Simulation summary

Compound	Symmetry	Functional	Linear absorption coefficient (direct transitions, 589 nm) [per μm]	Maximum theoretical PV efficiency for a 0.5-micrometer-thick absorber (direct absorption only) [%]
LiHfPtIn	F-43m	r2SCAN shifted to the HSE06 gap	0.00	9.1
MgSe4Tm2 spinel	-	r2SCAN+rVV10 shifted to the HSE06 gap	0.00	3.8